Simulation summary

Within r²SCAN, with independent particles, Fe7Co (Im-3m) is found to have a film's extinction coefficient k at 248 nm of 2.69 and a film's refractive index n at 248 nm of 1.14.